Formula & Symmetry & Functional & Width of hyperbolic range [eV] & Mean interband ε2 from 800 to 2500 nm \\
\hline
triclinic Au$_5$Si$_2$Bi$_2$ & P$\bar{1}$ & r²SCAN & 0.00 & 45 \\
hexagonal YHg$_2$ & P6/mmm & r²SCAN & 0.00 & 21 \\
monoclinic ScMgAu$_4$ & C2/m & r²SCAN & 0.00 & 20 \\
tetragonal Fe$_2$Ni$_9$Zn & P4/mmm & r²SCAN & 0.00 & 36 \\
Ca2Cu3InGa4 & P-4m2 & r²SCAN & 0.00 & 31 \\
orthorhombic Mg$_8$Pd$_2$Sn & Imm2 & r²SCAN & 0.00 & 47 \\
La2PdAu2 & C2/m & r²SCAN & 0.00 & 39 \\
tetragonal Y$_2$HfRh$_5$Ga$_2$ & P4/mbm & r²SCAN & 0.00 & 35 \\